DFT results

Compound; Symmetry; Case; Theory; Result
Ba4SrAu2O8 (barium strontium gold oxide); I4/mmm; neutral H interstitial, 60-atom cell; HSE06; "calculated max. energy gap near E_F 2.940 eV; calculated ε(lowest unoccupied) − ε(highest occupied) 0.000 eV"
MgIr2Sn intermetallic; Fm-3m; -; r2SCAN; "L* value 74; color coordinate a* -1; CIELAB b* -2; C* (CIELAB color) 2"